ordered Ba0.25Sr0.75Mg2 (#160) was studied in r2SCAN, where its E above hull equals 7 meV per atom, its cohesive energy equals 1.86 eV/atom, its electronic density of states at the Fermi level N(EF) equals 0.82 per eV per atom, its unrenormalized Sommerfeld coefficient γ0 equals 5.79 mJ/(mol K²) and its density equals 2.56 g/cm^3. Within r2SCAN, Au4GaSnSb2 (#139) is found to have an E above hull of 59 meV per atom, a cohesive energy of 3.16 eV/atom, an electronic density of states at the Fermi level N(EF) of 0.40 per eV per atom, an unrenormalized Sommerfeld coefficient γ0 of 7.60 mJ/(mol K²), a density of 11.36 g/cm^3 and a formation enthalpy with spin-orbit coupling of -0.053 eV/atom. Within r2SCAN, Ba3Ga2Al3 (#63) is found to have an E above hull of 46 meV per atom, a cohesive energy of 3.20 eV/atom, an electronic density of states at the Fermi level N(EF) of 0.43 per eV per atom, an unrenormalized Sommerfeld coefficient γ0 of 8.08 mJ/(mol K²) and a density of 4.38 g/cm^3. Within r2SCAN, Ba3PuSb2O9 (#164) is found to have an E above hull of 72 meV per atom, a cohesive energy of 5.24 eV/atom, an electronic density of states at the Fermi level N(EF) of 0.15 per eV per atom, an unrenormalized Sommerfeld coefficient γ0 of 5.1 mJ/(mol K²), a density of 7.35 g/cm^3 and a formation enthalpy with spin-orbit coupling of -2.567 eV/atom. La3Fe4Si4 (#217) was studied in r2SCAN, where its E above hull equals 109 meV per atom, its cohesive energy equals 4.90 eV/atom, its electronic density of states at the Fermi level N(EF) equals 0.93 per eV per atom, its unrenormalized Sommerfeld coefficient γ0 equals 24.1 mJ/(mol K²) and its density equals 6.01 g/cm^3. MgNiW2O8 (#1) was studied in r2SCAN+U, where its S_vib at 100 K equals 49 J/(mol K), its S_vib at 200 K equals 136 J/(mol K), its S_vib at 298 K equals 212 J/(mol K), its S_vib at 600 K equals 385 J/(mol K) and its S_vib at 1000 K equals 529 J/(mol K). Within r2SCAN+rVV10, amorphous Al39Ba25Zr20Si16 oxide (remark: a learned potential made the glass) is found to have a phonon contribution to the entropy at 300 K of 2.29 k_B per atom and a ZPE of 78.1 meV per atom. Within r2SCAN, quasi-harmonic to first order, at constant pressure, with the electrons' part, if any, Ti2Si (#140) is found to have a CP (r²SCAN, T = 300 K) of 66.6 J/(mol K). Within r2SCAN, CeCoSiH (#129) is found to have an E above hull of 0.0 meV per atom, a cohesive energy of 4.61 eV/atom, an electronic density of states at the Fermi level N(EF) of 0.62 per eV per atom, an unrenormalized Sommerfeld coefficient γ0 of 5.84 mJ/(mol K²) and a density of 6.47 g/cm^3. Within r2SCAN, V3Fe2Ga2 (#166) is found to have an E above hull of 66 meV per atom, a cohesive energy of 4.31 eV/atom, an electronic density of states at the Fermi level N(EF) of 0.54 per eV per atom, an unrenormalized Sommerfeld coefficient γ0 of 8.89 mJ/(mol K²) and a density of 7.44 g/cm^3. amorphous Si0.86Ca0.08B0.06O1.05N0.56 was studied in r2SCAN+rVV10 (remark: a learned potential made the glass), where its phonon contribution to the entropy at 300 K equals 1.53 k_B per atom and its ZPE equals 106 meV per atom. Sr2GaTiO6 (Fm-3m) was studied in r2SCAN, where its E above hull equals 69 meV per atom, its cohesive energy equals 5.65 eV/atom, its electronic density of states at the Fermi level N(EF) equals 0.41 per eV per atom, its unrenormalized Sommerfeld coefficient γ0 equals 9.6 mJ/(mol K²) and its density equals 5.42 g/cm^3.